According to DFT-PBEsol, Hg3BeS2Se2 in Fmm2 (+2% biaxial strain in the (001) plane, other dimensions held) has a lowest optical phonon at the zone centre (negative if imaginary) of 25.88 cm⁻¹.

According to PET-OMat-S (machine-learned potential), CuYOTe in P4/nmm (at 5 GPa) has a lowest optical phonon at the zone centre (negative if imaginary) of 66.15 cm⁻¹.

According to HSE06 with spin–orbit coupling, electrons in SrNH in Pnma has a Seebeck coefficient at 900 K (doping 1e+18 per cm³) of -676 μV/K, a Seebeck coefficient at 900 K (doping 1e+19 per cm³) of -478 μV/K, a Seebeck coefficient at 900 K (doping 1e+20 per cm³) of -284 μV/K and a Seebeck coefficient at 900 K (doping 1e+21 per cm³) of -116 μV/K.

At the DFT (r2SCAN) level, RuMn in Pm-3m shows a states at the Fermi level of 0.48 per eV per atom.

According to DFT (LDA), a substitutional Hf impurity at the Co site (HfCo) in Heusler AlCo2Ti (1 in 16) (remark: doubtful: it includes the strain energy of another functional's geometry) has a substitution energy of 3.20 eV.

According to SevenNet-0 (machine-learned potential), CaZrN2 in R-3m (at 4 GPa) has a lowest optical phonon at the zone centre (negative if imaginary) of 125.3 cm⁻¹.

According to DFT (r2SCAN), AlCa3N3 in Cmce has a mean on site force constant (Ca) of 127 N/m, a mean on site force constant (Al) of 331 N/m and a mean on site force constant (N) of 170 N/m.

According to DFT (LDA), a neutral Sn vacancy defect (VSn) in Sn2CuPd5 in Pbam (32-atom cell) has a density of states within about 0.4 eV of the Fermi level of 0.281 states/eV per atom.

At the r²SCAN with spin–orbit coupling level, C4H3ClO4 in P21/c shows a r2SCAN gap with the coupling of 3.86 eV.

At the r²SCAN+rVV10 level, hafnium oxysulfide in P4/nmm shows a volume of 13.4 Å³/atom.

According to TPSS, PtHfS3Te in P3m1 (+3% uniaxial strain along [0001]) (remark: doubtful) has a hole mass (harmonic mean over directions) of 2.316 m_e.

According to DFT (r2SCAN), Ag2SiP2 in I-42d has a largest shear thickness coupling k2 of 0.6 %, a largest clamped film e31f of 0.28 C/m² and a largest harvesting figure of 0.61 GPa.